Computed values

Q: What does GW (G₀W₀@r2SCAN) give for CdMgTe4Zn2 in No. 121?
A: The theoretical band-gap energy is 2.63 eV.

Q: What does DFT-HSE06 give for CoI12Tb7 in No. 148 (remark: 4f levels left out)?
A: The theoretical band-gap energy is 0.62 eV.

Q: What does DFT-HSE06 give for RuCl2F5 in P-1?
A: The theoretical band-gap energy is 0.00 eV.

Q: What does optB88-vdW give for Hg3Pb3S2Se4 in No. 164?
A: The theoretical band-gap energy is 0.00 eV.

Q: What does DFT-r2SCAN give for Au4CaIn in No. 65?
A: The theoretical band-gap energy is 0.00 eV.

Q: What does DFT-HSE06 give for AlBiS3 in No. 14?
A: The theoretical band-gap energy is 2.84 eV.

Task: estimate the DFT-r2SCAN result for ScHfZr3 in Cm (+1.6% biaxial strain in the (001) plane).
Answer: theoretical band-gap energy 0.00 eV

Task: estimate the DFT-r2SCAN result for Au2Ba2Pt in No. 12.
Answer: theoretical band-gap energy 0.00 eV

Q: What does r2SCAN+rVV10 give for PtYb in No. 221 ((111) in-plane biaxial strain of +2.4%, no out-of-plane cell relaxation) (remark: 4f levels left out)?
A: The theoretical band-gap energy is 0.00 eV.

Q: What does DFT-HSE06 give for Nb2Rh2GaSb in I-42d?
A: The theoretical band-gap energy is 0.90 eV.

Task: estimate the DFT-HSE06 result for TlV2Cl6 in C2/m.
Answer: theoretical band-gap energy 0.91 eV

Task: estimate the HSE06+D3 result for BaGaHgLiPo4 in No. 82 (remark: without spin-orbit coupling).
Answer: theoretical band-gap energy 0.16 eV

Task: estimate the DFT-HSE06 result for CsMoHP2O9 in P21/c.
Answer: theoretical band-gap energy 4.79 eV

Q: What does DFT-HSE06 give for a statistically disordered mixed crystal of La0.375Sc0.625VO4 in No. 141?
A: The theoretical band-gap energy is 4.25 eV.

Q: What does HISS give for AlIrPtTa in No. 160 (remark: doubtful: it relaxed to a cell whose proportions differ from the given one's by over 8%)?
A: The theoretical band-gap energy is 0.00 eV.

Q: What does HSEsol give for C2V5Zn in No. 71?
A: The theoretical band-gap energy is 0.00 eV.

Q: What does DFT-HSE06 give for Li4CoCrO6 in C2?
A: The theoretical band-gap energy is 2.36 eV.

Task: estimate the DFT-HSE06 result for TlTiO(PO4) in Pna21.
Answer: theoretical band-gap energy 4.10 eV

Task: estimate the B1WC result for Ag2BeS4Sn in No. 82.
Answer: theoretical band-gap energy 2.00 eV

Task: estimate the DFT-HSE06 result for CrMg30O32Ti in No. 123.
Answer: theoretical band-gap energy 2.01 eV

Q: What does DFT-r2SCAN give for CrScSe4V in No. 8?
A: The theoretical band-gap energy is 0.62 eV.

Task: estimate the r2SCAN+rVV10 result for Rb6InP3 in P1.
Answer: theoretical band-gap energy 0.96 eV

Q: What does DFT-r2SCAN give for ZnCo3Al2 in P4/mmm?
A: The theoretical band-gap energy is 0.00 eV.

Q: What does DFT-r2SCAN give for Ba3Cu2Er2O10Pt in No. 12 (remark: 4f levels left out)?
A: The theoretical band-gap energy is 1.48 eV.